Computed values

formula; symmetry; system; method; remark; result
orthorhombic Al₂NiEr; Cmcm, orthorhombic; -; DFT-r2SCAN; -; "minimum Ni–Al interatomic distance 2.44 angstrom; minimum Er–Ni interatomic distance 2.78 angstrom"
rhombohedral BSe (boron monoselenide); R-3m, rhombohedral; temp. 300 K; r²SCAN+rVV10; -; "median free path of the heat carriers 160 nm; median phonon group velocity (heat-carrying modes) 3.3 km/s; median relaxation time τ of the heat carriers 41 ps"
trigonal Li₂Pt(OH)₆ (lithium hexahydroxoplatinate(IV)); P-3, trigonal; hole-type charge carriers; HSE06 + SOC; The holes are so heavy that they may hop rather than move in bands, which the calculation assumes; "(PF/τ)_max (300 K) 13 ×10¹⁰ W/(m K² s); (PF/τ)_max (600 K) 9.4 ×10¹⁰ W/(m K² s); (PF/τ)_max (900 K) 7.0 ×10¹⁰ W/(m K² s)"
Ti3InN; Cmcm; -; DFT-r2SCAN; -; average interband ε₂ between 800 and 2500 nm 28
pyrochlore Ir₂In₂O₇; -; -; DFT-r2SCAN; -; formation enthalpy -1.32 eV per atom
monoclinic Cu₂As₂O₇ (copper pyroarsenate); C2/m, monoclinic; -; r²SCAN shifted to the HSE06 gap; -; "RI at 589 nm (vibration direction 29° from a) 1.76; refractive index (589 nm, 50° from c) 1.91; n (E ∥ b, λ = 589 nm) 1.96"
Co3(BO3)(PO4); Cm; -; r²SCAN+U; -; "per-atom electron population of the occupied Co(3d) states 7.2; centre of gravity of the occupied Co 3d states with respect to the top of the valence band -2.51 eV; per-atom electron population of the occupied B(2p) states 1.0; centre of gravity of the occupied B 2p states with respect to the top of the valence band -5.24 eV; per-atom electron population of the occupied P(3p) states 1.0; centre of gravity of the occupied P 3p states with respect to the top of the valence band -5.85 eV"
tetragonal Rb₂CsSiF₇; P4/mbm, tetragonal; -; DFT-r2SCAN; -; "B/G ratio 1.97; longitudinal acoustic velocity 3.55 km/s; transverse sound velocity 1.96 km/s; average speed of sound 2.18 km/s; Debye temperature θD 251 K; minimum phonon thermal conductivity 0.62 W/(m K)"